{"formula": "chalcopyrite AgGaSe2", "xc": "r2SCAN+D4", "conventional cell volume [Å³]": 392.6, "number of atoms in the cell": 16}
{"formula": "TaNbC2", "sg": "P4/mmm", "xc": "DFT-PBEsol", "conventional cell volume [Å³]": 43.85, "number of formula units Z": 1}
{"formula": "Ta3Nb2Te4", "sg": "Cm", "xc": "hybrid DFT (HSE06)", "conventional cell volume [Å³]": 385.0, "number of formula units Z": 2}
{"formula": "NaCeCu2F8", "sg": "I422", "xc": "r2SCAN+U", "conventional cell volume [Å³]": 313.7, "number of atoms in the cell": 24}
{"formula": "CdSnSb2", "sg": "R3m", "xc": "DFT-PBE", "conventional cell volume (hexagonal axes, Z = 3) [Å³]": 435.9}
{"formula": "KInAt4", "sg": "I41/a", "xc": "DFT (r2SCAN)", "conventional cell volume [Å³]": 1190, "number of atoms in the cell": 24}
{"formula": "Zr2Au2AlGa", "sg": "P-4m2", "xc": "hybrid DFT (HSE06)", "conventional cell volume (6 atoms) [Å³]": 123.2}
{"formula": "In6N2AsPSb2", "sg": "Cm", "xc": "DFT (r2SCAN)", "conventional cell volume [Å³]": 607.3, "number of formula units Z": 2, "volume per atom [Å³]": 25.30}
{"formula": "pyrochlore Lu2Ti2O7", "sg": "Fd-3m", "xc": "DFT-PBEsol", "conventional cell volume (88 atoms) [Å³]": 992.0}
{"formula": "Al5PAs4", "sg": "I-4m2", "xc": "DFT (r2SCAN)", "conventional cell volume [Å³]": 447.9, "number of formula units Z": 2}
{"formula": "LuCd4O(BO3)3", "sg": "Cm", "xc": "DFT-PBE", "conventional cell volume [Å³]": 438.5, "number of formula units Z": 2, "volume per atom [Å³]": 12.18}
{"formula": "YScGa2N4", "sg": "P2/m", "xc": "DFT (LDA)", "conventional cell volume [Å³]": 86.46, "number of formula units Z": 1, "volume per atom [Å³]": 10.81}
{"formula": "MgZrO3", "sg": "R3c", "xc": "hybrid DFT (HSE06)", "conventional cell volume (hexagonal axes, 30 atoms) [Å³]": 343.5, "volume per atom [Å³]": 11.45}
{"formula": "Li3In", "sg": "Fm-3m", "xc": "revPBE", "conventional cell volume (Z = 4) [Å³]": 305.4}
{"formula": "W5Al", "sg": "C2/m", "xc": "BEEF-vdW", "conventional cell volume [Å³]": 191.9, "number of formula units Z": 2, "volume per atom [Å³]": 15.99}
{"formula": "chalcopyrite AgTlS2", "xc": "hybrid DFT (HSE06)", "conventional cell volume [Å³]": 411.8, "number of formula units Z": 4, "volume per atom [Å³]": 25.74}